First-principles data

## HgTe0.114S0.886 (F-43m), random alloy
DFT-HSE06 results
computed bandgap energy: 0.27 eV

## GaSnBi (I4mm), (110) surface, 12.2 Å film
PBEsol+D3(BJ) results
computed bandgap energy: 0.00 eV

## FeMnSi2 (P2_1, no. 4)
DFT-r2SCAN results
computed bandgap energy: 0.00 eV

## CoCsF4 (I4/mcm, no. 140)
r²SCAN+U results
computed bandgap energy: 2.62 eV

## SnGeS2 (Pmc21), 3 + 3 superlattice
DFT-HSE06 results
computed bandgap energy: 1.55 eV

## CaRb6O4 (P6_3mc, no. 186)
DFT-HSE06 results
computed bandgap energy: 2.84 eV

## Ni7P6O24 (C2/m, no. 12)
DFT-HSE06 results
computed bandgap energy: 0.88 eV

## PtGeS4 (P2/m)
DFT-HSE06 results
computed bandgap energy: 1.82 eV

## CdBa2P2 (Cmc2_1, no. 36), (100) surface, 6.7 Å slab
DFT-HSE06 results
computed bandgap energy: 1.32 eV

## ordered Al0.5In0.5GaNAs (Pm, no. 6)
HISS results
computed bandgap energy: 0.99 eV

## MnAgTlBr5 (C2/c, no. 15)
DFT-HSE06 results
computed bandgap energy: 0.00 eV

## In4AuIrCaSr (P1, no. 1), biaxially strained by +2% in the (001) plane, cell otherwise fixed
DFT-r2SCAN results
computed bandgap energy: 0.00 eV